Y$_4$CoSn in C2/c | DFT-r2SCAN | magnitude of the spin contribution to the yttrium magnetic moment in the presence of SOC: 0.15 Bohr magnetons | magnitude of the spin contribution to the cobalt magnetic moment in the presence of SOC: 1.12 Bohr magnetons